- GeAs2Se4 [R-3m]: r2SCAN+rVV10 monolayer thickness excluding van der Waals radii 9.69 Å, monolayer strain on release from the crystal -0.3 %, repeat distance per layer in the bulk 12.57 Å, shortest distance between atoms in adjacent layers 3.64 Å
- Ba1 Co1 Ga1 [P2₁/m, No. 11]: r2SCAN+rVV10 monolayer thickness excluding van der Waals radii 5.16 Å, repeat distance per layer in the bulk 9.27 Å, shortest distance between atoms in adjacent layers 4.96 Å
- Ge2P2Se6 [Pc]: r2SCAN+rVV10 monolayer thickness excluding van der Waals radii 8.44 Å, repeat distance per layer in the bulk 7.70 Å, shortest distance between atoms in adjacent layers 3.29 Å
- Cu1 F11 Rh2 [Iba2, No. 45]: r2SCAN+rVV10 monolayer thickness excluding van der Waals radii 5.22 Å, repeat distance per layer in the bulk 5.48 Å, shortest distance between atoms in adjacent layers 2.62 Å